Computed values

Compound	Space group	System	Functional	Remark	ω_max(Γ) [cm⁻¹]
monoclinic KAgO2	No. 15	biaxially strained by +1% in the (001) plane	r²SCAN	without LO-TO splitting	595